DFT results

## I4/mmm Ba2ZnN2(001) on Fm-3m LaP(100)
r²SCAN+rVV10 with HSE06 band edges results
valence band offset (film relative to the substrate): -1.29 eV
conduction band offset (film relative to the substrate): -0.182 eV